DFT results

Rb2H(OH) in #8 by r2SCAN+rVV10 => net magnetic moment 0.00 μB per formula unit
CdMnBi2 in #129 by r²SCAN (remark: not the ground state) => total magnetic moment 3.74 μB per formula unit
SrMnF6 in #225 by r2SCAN+U => total spin moment 0.00 μB per formula unit
W3GeSi5 in #115 by r²SCAN => magnetic moment 0.00 μB/formula unit
Li6C3Cl2 in #14 by HSE => total magnetic moment 0.00 μB per formula unit
PbPtO3 in Pnma by r²SCAN => total spin moment 0.00 μB per formula unit
K2Ti3Se6 in #162 by GGA-PBE => net moment 1.96 μB per formula unit
CsNiI3 in #221 by r2SCAN+rVV10 => total spin moment per formula unit 0.00 μB
PdSnTe3 in R-3m by r2SCAN+rVV10 => total magnetic moment 0.00 μB per formula unit
RaCuSi in #198 by r²SCAN => magnetic moment 0.00 μB per formula unit
Ta4MoWCo2 in P4/mmm by WC (remark: another spin order may be lower) => total magnetic moment per formula unit 2.02 μB
MoReB in #127 by r²SCAN => magnetic moment 0.00 μB/formula unit
CsLi3TiS4 in P-1 by HSEsol => magnetic moment 0.00 μB/formula unit
V5Cr4Ru in #123 by r²SCAN => magnetic moment 1.97 μB per formula unit
Ti4RuOs3 in #166 by r²SCAN => magnetic moment 0.00 μB/formula unit
YbAu2 in #139 by r²SCAN => magnetic moment 0.00 μB per formula unit
KVMoF6 in #47 by r2SCAN+rVV10 => magnetic moment 0.00 μB/formula unit
Nb3PoBr3Cl4 in #156 by r2SCAN+rVV10 => magnetic moment 0.00 μB/formula unit
Na4ZnNp3N8 in R-3m by r²SCAN => magnetic moment 1.00 μB/formula unit
BaSnO2 in #14 by HSE => net moment per formula unit 0.00 μB
NbSe2Cl2 in #2 by r2SCAN+rVV10 => total spin moment per formula unit 0.00 μB
Fe5Co3PdNi in P4mm by r²SCAN (remark: doubtful: it relaxed to a cell whose proportions differ from the given one's by over 8%; another spin order may be lower) => net magnetic moment per formula unit 22.07 μB
LaFe2Ge in #194 by r²SCAN (remark: another spin order may be lower) => net magnetic moment per formula unit 4.41 μB
PrSCl in #129 by HSE (remark: another spin order may be lower) => total magnetic moment 2.00 μB per formula unit
Y2Co2Zn in Immm by r²SCAN => magnetic moment 2.09 μB per formula unit
Co3Mo3Pt2 in Pmm2 by GGA-PBEsol (remark: another spin order may be lower) => net moment per formula unit 1.98 μB
Ca3VRhO6 in #167 by r²SCAN => total magnetic moment per formula unit 0.00 μB
ScGa6AlO12 in #146 by r²SCAN => total spin moment 0.00 μB/formula unit
Zn2CoTa2O8 in #15 by HSE (remark: the magnetic order is undecided) => magnetic moment per formula unit 3.00 μB
ThAl2 in #227 by r²SCAN => magnetic moment per formula unit 0.00 μB
MnFe2O4 in Fd-3m by WC => total spin moment 7.0 μB per formula unit
LaIrBiO6 in #149 by HSE (remark: another spin order may be lower) => net magnetic moment 1.00 μB/formula unit